Computed values

Within r²SCAN, TlAg2RhF8 [P2/m] is found to have an electron effective mass of 0.95 electron masses. Within r²SCAN, Pt2ZnIn [I4/mmm] is found to have a width of hyperbolic range of 0.00 eV and a mean interband ε2 from 800 to 2500 nm of 12. Within r²SCAN, the (001) surface of Y2PdAl8 [P4/mmm] (ending in 2 Al over Y and, on the other side, ending in Y over Al) is found to have a mean surface energy of 1.22 J/m² and a mean tensile surface stress averaged over directions of 1.9 N/m. Fd-3m Pd13Te3(110) on P-4m2 InGaSb2(100) [zincblende (110)] was studied in r²SCAN+rVV10, where its shortest distance across equals 2.37 Å and its interface dipole equals 0.66 eV. Al2VO4 [Imma] was studied in r²SCAN, where its density equals 4.19 g/cm³, its energy above competing phases equals 71 meV/atom and its cohesive energy equals 6.27 eV/atom. Within r²SCAN, the 155Gd Mössbauer spectrum of RaGdF5 [C2/c] is found to have an isomer shift against a source in SmPd3 (Gd) of 0.61 mm/s, a quadrupole coupling (Gd) of 4.11 mm/s, a field gradient Vzz (Gd) of 9.33 ×10²¹ V/m² and a field gradient's asymmetry (Gd) of 0.98. Heusler HoPd2Sn was studied in r²SCAN, where its interband ε2 (3 eV) equals 6.7 and its interband ε2 (5 eV) equals 11. CuTeSe4 [P2/c] was studied in r²SCAN+rVV10, where its states at the Fermi level per eV per atom of its element (Cu 3d) equals 0.34, its states at the Fermi level per eV per atom of its element (Te 5s) equals 0.049, its states at the Fermi level per eV per atom of its element (Te 5p) equals 0.45 and its states at the Fermi level per eV per atom of its element (Se 4p) equals 0.44. Cu2IrO5 [C2/c] was studied in r²SCAN, where its field gradient Vzz (Cu) equals -8.44 ×10²¹ V/m², its field gradient's asymmetry (Cu) equals 0.72, its quadrupole coupling size (Cu) equals 44.9 MHz and its highest NQR line (Cu) equals 24.3 MHz. CoPd5 [R32] ((0001) in-plane biaxial strain of -3%) was studied in MEAM (force field), where its volume equals 13.5 Å³ per atom. Within r²SCAN+rVV10, hexagonal Ge2Sb2Te5 is found to have a shear modulus of 21 GPa and a Young's modulus of 52 GPa. Sr(ClO4)2·4H2O [P-1] was studied in r²SCAN+rVV10, where its bulk over shear modulus equals 2.82, its longitudinal sound speed equals 3.94 km/s, its transverse sound speed equals 1.93 km/s, its mean sound speed equals 2.17 km/s, its Debye temperature equals 296 K and its minimum lattice thermal conductivity equals 0.91 W/(m K).